First-principles data

| compound | space group | method | result |
|---|---|---|---|
| CaPdAlGe | R3m, #160 | r2SCAN meta-GGA | cell volume V (hexagonal axes, Z = 3) 250.6 Å³; volume per atom 20.88 Å³ |
| AgBiS$_2$ | I4$_1$/amd, #141 | r2SCAN meta-GGA | cell volume V (16 atoms) 359.7 Å³; volume per atom 22.48 Å³ |